First-principles data

DFT-r2SCAN predicts that MgNi₂Al₂ (P4/mbm) has a colour CIELAB (L*) of 80, a colour CIELAB (a*) of 1, a colour CIELAB (b*) of 4 and a colour CIELAB (C*) of 5.
DFT-r2SCAN gives Zr₃Ga (Pm3̄m) a colour CIELAB (L*) of 80, a colour CIELAB (a*) of -1, a colour CIELAB (b*) of -2 and a colour CIELAB (C*) of 2.
DFT-r2SCAN gives Nb3WIr4 (Pmmm) a colour CIELAB (L*) of 79, a colour CIELAB (a*) of -2, a colour CIELAB (b*) of -3 and a colour CIELAB (C*) of 4.
DFT-r2SCAN predicts that LaPd5Sn2 (Immm) has a colour CIELAB (L*) of 75, a colour CIELAB (a*) of 1, a colour CIELAB (b*) of 3 and a colour CIELAB (C*) of 3.
DFT-r2SCAN gives ZrAgZnIn (Pmmm) a colour CIELAB (L*) of 71, a colour CIELAB (a*) of -1, a colour CIELAB (b*) of -2 and a colour CIELAB (C*) of 3.
DFT-r2SCAN gives MoNi₂Rh (Pnma) a colour CIELAB (L*) of 85, a colour CIELAB (a*) of 0.00, a colour CIELAB (b*) of -3 and a colour CIELAB (C*) of 3.
DFT-r2SCAN gives Nb5Se4 (I4/m) a colour CIELAB (L*) of 76, a colour CIELAB (a*) of 1, a colour CIELAB (b*) of 2 and a colour CIELAB (C*) of 2.
DFT-r2SCAN predicts that ordered LiMg₀.₂₅Cd₀.₇₅ (P4̄m2) has a colour CIELAB (L*) of 84, a colour CIELAB (a*) of 21, a colour CIELAB (b*) of 26 and a colour CIELAB (C*) of 33.